Simulation summary

Within HSE06, Sr<sub>2</sub>Bi<sub>2</sub>NiMnGe<sub>2</sub>O<sub>12</sub> in #9 is found to have a calculated E<sub>g</sub> of 1.4 eV.

Within TM, MnW<sub>5</sub> intermetallic in #65 (spin-restricted) is found to have a density of states within about 0.4 eV of the Fermi energy of 0.831 states/eV per atom.

Ni<sub>3</sub>Cr<sub>2</sub>V(PO<sub>4</sub>)<sub>6</sub> in #146 was studied in r²SCAN+U, where its V<sub>zz</sub>(V) equals 0.83 ×10²¹ V/m², its electric field gradient asymmetry η at the vanadium nucleus equals 0.00, its V NQCC (absolute value) equals 1.04 MHz and its highest zero-field quadrupole resonance frequency of the V nuclei equals 0.222 MHz.

Cu4CdHgBr8 in Amm2 was studied in optB88-vdW, where its directional harmonic mean hole mass ⟨1/m<sub>h</sub>*⟩⁻¹ equals 0.652 m_e.

Within rVV10, Cl in #69 (at 2 GPa) is found to have a lowest ω<sub>opt</sub>(Γ) (< 0 if imaginary) of -47.64 cm⁻¹.

Within HSE06+D3, AgHg2InTe4 in I-42m (temperature: 300) is found to have a HSE06 BTE lattice thermal conductivity κ<sub>L</sub> in the best-conducting direction at 300 K of 1.00 W m⁻¹ K⁻¹, an average lattice thermal conductivity without isotope scattering at 300 K from the Boltzmann transport equation using HSE06 of 0.94 W m⁻¹ K⁻¹, a fraction of the scattering of heat-carrying phonons arising from four-phonon (4ph) processes in an HSE06 Boltzmann transport calculation at 300 K of 41.8 %, a cutoff MFP giving half of the total lattice thermal conductivity at 300 K by the BTE with the HSE06 hybrid functional of 18.3 nm, a 300 K lattice thermal conductivity (LTC) along a from the Peierls–Boltzmann equation using HSE06 of 1.00 W m⁻¹ K⁻¹ and a b-axis lattice thermal conductivity at 300 K (HSE06, phonon BTE) of 1.00 W m⁻¹ K⁻¹.

TiZnIn<sub>2</sub> intermetallic in #123 was studied in WC, where its second-order elastic constant C<sub>13</sub> equals 61.12 GPa, its second-order elastic constant C<sub>33</sub> equals 169.6 GPa, its second-order elastic constant C<sub>44</sub> equals 60.30 GPa, its Poisson's ratio (Hill) equals 0.249, its polycrystalline longitudinal sound velocity equals 4.762 km/s and its shear sound speed (polycrystalline) equals 2.752 km/s.

Within r²SCAN, the (10-11) surface plane of titanium aluminum carbide Ti<sub>5</sub>Al<sub>2</sub>C<sub>3</sub> in #166 (Al-terminated, with Ti and Al beneath and, on the other side, Ti-terminated, with Ti and C beneath) is found to have a mean E<sub>surf</sub> of 2.88 J/m² and an average isotropic surface stress (positive = tensile) of 0.8 N/m.